Computed values

- Ta₂GaC (R-3m, rhombohedral): DFT (LDA) cell volume (hexagonal axes) 166.4 Å³, number of formula units Z 3
- HfVCN (R3m): PET-OMat-S (machine-learned potential) cell volume (hexagonal axes, 12 atoms) 126.6 Å³, volume per atom 10.55 Å³
- TaZr₃Ti₂N₆ (P-3m1, trigonal): N12 cell volume 127.5 Å³, number of formula units Z 1
- Cs₂ZrCl₄Br₂ (C2/m, monoclinic): DFT-r2SCAN cell volume 598.1 Å³, number of atoms in the cell 18